crystal	space group	system	method	remark	result
Zn2Ta2O7	C2/c	-	r²SCAN	has imaginary modes; without LO-TO splitting	highest-frequency Γ mode without LO–TO splitting 925 cm⁻¹
K5AuO2Te	P4/mmm	-	r²SCAN+rVV10	-	energy above the convex hull 0.0 meV/atom; cohesive energy per atom 3.06 eV per atom; crystal density 3.50 g/cm3; spin-orbit-corrected formation energy per atom -1.211 eV per atom
MnIr5Al6	Cmmm	-	r²SCAN	-	first-neighbor distance r(Mn–Al) 2.53 Å; first-neighbor distance r(Ir–Al) 2.55 Å
KPbCrF6	P-31c	-	r²SCAN+U	-	paramagnetic Curie temperature θ_p 0.15 K
Ir2Co3Ni3	Pmn21	periodic 2/2 multilayer	GGA-PBEsol	-	V/N 11.5 Å³/atom
HfZrZn2	Fm-3m	-	r²SCAN	-	enthalpy of formation -0.28 eV per atom
AlB2-type ThNi2	-	-	r²SCAN+DMFT at 600 K with a fixed double counting	-	DMFT magnetic-ion character of the band-edge states (lesser of the two edge values, 0 if there is no gap or a broad band defines it) 0.00 %
AlBAsSb	R3m	-	GGA-PBEsol	-	incompressibility 46 GPa
C7H8N4Te	P21	-	HSE06+D3	-	calculated bandgap 2.45 eV
Mg3Ni2Ag	P4/mmm	-	r²SCAN	-	magnetization M 0.00 μB per atom
Sr4LaZn	P4/mmm	-	vdW-DF2	-	density of states N(E) averaged over approximately E_F ± 0.4 eV 1.418 states/eV per atom
amorphous SiO2/largely crystalline HfO2 with an oxide layer whose cations are 75% Tb and 25% Y	-	-	r²SCAN	a learned potential made the glass	threshold voltage shift ΔV_th -0.450 V; added stack thickness Δt 2.574 Å; energy per cation relative to the crystalline oxide -0.132 eV